First-principles data

crystal & symmetry & method & remark & result \\
\hline
ordered HgSe$_{0.25}$S$_{0.25}$Te$_{0.5}$ & I-4 & SevenNet-l3i5 (machine-learned potential) & - & volume of the unit cell 523.4 Å³; number of atoms in the cell 16 \\
In$_2$PAs & P$\bar{4}$m2 & PBEsol+D3(BJ)-ATM & - & unit cell volume 104.2 Å³; number of formula units Z 1 \\
Sr6SiGeO2 & Pmn21 & PBEsol & - & conventional cell volume 502.8 Å³; number of formula units Z 2 \\
BiSeI (bismuth selenide iodide) & Pnma & r2SCAN+rVV10 & - & unit cell volume (12 atoms) 396.2 Å³; volume per atom 33.02 Å³ \\
GdBi16CrGe14Te48 & P31m & r2SCAN+rVV10 & - & volume of the conventional unit cell 2705 Å³; number of atoms in the cell 80; volume per atom 33.81 Å³ \\
SiGe$_5$N$_8$ & Pm & r²SCAN & - & volume of the unit cell (14 atoms) 168.2 Å³; volume per atom 12.02 Å³ \\
AlNb$_2$Mo$_3$Co$_7$ & R3m & r²SCAN & doubtful & volume of the unit cell (hexagonal axes, 39 atoms) 515.0 Å³ \\
UReB$_3$ & P6$_3$/mmc & HSE06 & - & conventional cell volume (10 atoms) 111.0 Å³ \\
α-gallium sesquioxide & - & PBE & - & volume of the conventional unit cell (hexagonal axes) 303.2 Å³; number of atoms in the cell 30; volume per atom 10.11 Å³ \\
Nb$_4$PdIn & P2/m & BEEF-vdW & - & cell volume 109.3 Å³; number of atoms in the cell 6 \\
CuPdO$_2$ & Pmna & r²SCAN & - & unit cell volume (8 atoms) 92.48 Å³ \\
ScInO$_3$ & P6$_3$/mmc & PBE & - & conventional cell volume 131.7 Å³; number of atoms in the cell 10 \\